{"formula": "orthorhombic AsBeIZn", "sg": "Pna21, no. 33", "xc": "r2SCAN+rVV10", "volume of the conventional unit cell [Å³]": 383.5, "number of atoms in the cell": 16, "volume per atom [Å³]": 23.97}
{"formula": "rhombohedral Al2Ga2N5Sc", "sg": "R3m, no. 160", "xc": "hybrid DFT (HSE06)", "unit cell volume (hexagonal axes) [Å³]": 346.8, "number of formula units Z": 3, "volume per atom [Å³]": 11.56}
{"formula": "orthorhombic InNOZn", "sg": "Pca21, no. 29", "xc": "DFT (PBEsol)", "unit-cell volume [Å³]": 217.6, "number of formula units Z": 4}
{"formula": "K2ScH5", "sg": "P4/mmm", "xc": "DFT (PBEsol)", "volume of the conventional unit cell [Å³]": 152.3, "number of atoms in the cell": 8, "volume per atom [Å³]": 19.04}
{"formula": "marcasite FeS2", "sg": "Pnnm", "xc": "SevenNet-l3i5 (machine-learned potential)", "cell volume [Å³]": 81.50, "number of formula units Z": 2}
{"formula": "monoclinic GeMo2Si3Ta4Zr2", "sg": "C2, no. 5", "xc": "DFT (PBEsol)", "unit cell volume (24 atoms) [Å³]": 390.6}
{"formula": "orthorhombic O6SnSr2Zr", "sg": "Amm2, no. 38", "xc": "DFT (PBEsol)", "unit cell volume [Å³]": 275.2, "number of atoms in the cell": 20}
{"formula": "Ga4P3As", "sg": "I-42m", "xc": "DFT (PBEsol)", "conventional cell volume [Å³]": 331.0, "number of formula units Z": 2, "volume per atom [Å³]": 20.69}
{"formula": "orthorhombic GePd4Si", "sg": "Pmmn, no. 59", "xc": "DFT (r2SCAN)", "cell volume [Å³]": 174.8, "number of formula units Z": 2, "volume per atom [Å³]": 14.57}
{"formula": "monoclinic GeO16Si6Sn", "sg": "C2, no. 5", "xc": "rigid-ion Morse (force field)", "unit cell volume [Å³]": 712.2, "number of formula units Z": 2}
{"formula": "YAG (Y3Al5O12)", "sg": "Ia-3d", "xc": "HSEsol", "conventional cell volume (160 atoms) [Å³]": 1691}
{"formula": "CsHgF", "sg": "P4/nmm", "xc": "r2SCAN+rVV10", "cell volume [Å³]": 168.1, "number of formula units Z": 2, "volume per atom [Å³]": 28.01}
{"formula": "tetragonal Ni3Pt4Ru", "sg": "I4/mmm, no. 139", "xc": "BEEF-vdW", "remark": "doubtful", "volume of the conventional unit cell [Å³]": 223.4, "number of atoms in the cell": 16}
{"formula": "Sc2C", "sg": "Pnnm", "xc": "DFT (r2SCAN)", "unit cell volume (6 atoms) [Å³]": 101.9}
{"formula": "RbLaS2", "sg": "R-3m", "xc": "PET-OMAD-S (machine-learned potential)", "cell volume (hexagonal axes) [Å³]": 356.8, "number of atoms in the cell": 12, "volume per atom [Å³]": 29.73}
{"formula": "orthorhombic Ga2Nb", "sg": "Pnma, no. 62", "xc": "DFT (r2SCAN)", "cell volume [Å³]": 192.7, "number of atoms in the cell": 12}
{"formula": "CaBeF4", "sg": "I41/a", "xc": "DFT (r2SCAN)", "conventional cell volume [Å³]": 259.2, "number of atoms in the cell": 24}
{"formula": "aluminium", "xc": "DFT (PBEsol)", "conventional cell volume [Å³]": 64.96, "number of atoms in the cell": 4}
{"formula": "MnCo2PdN", "sg": "P42/mmc", "xc": "DFT (r2SCAN)", "cell volume V [Å³]": 114.1, "number of atoms in the cell": 10}
{"formula": "orthorhombic GeHfSiZr", "sg": "Pmm2, no. 25", "xc": "DFT (PBE)", "unit cell volume [Å³]": 149.0, "number of formula units Z": 2, "volume per atom [Å³]": 18.62}
{"formula": "cubic Co6MgY12", "sg": "Im-3, no. 204", "xc": "DFT (r2SCAN)", "cell volume V (38 atoms) [Å³]": 942.4}
{"formula": "tetragonal GeRu4TiZn2", "sg": "P4/mmm, no. 123", "xc": "PET-OMat-S (machine-learned potential)", "cell volume (8 atoms) [Å³]": 111.6, "volume per atom [Å³]": 13.95}
{"formula": "rhombohedral S8Sb3V", "sg": "R-3m, no. 166", "xc": "rev-vdW-DF2", "volume of the conventional unit cell (hexagonal axes, Z = 3) [Å³]": 813.3, "volume per atom [Å³]": 22.59}
{"formula": "monoclinic Bi2Cs2Ga2O", "sg": "C2/m, no. 12", "xc": "SevenNet-l3i5 (machine-learned potential)", "cell volume [Å³]": 505.7, "number of formula units Z": 2}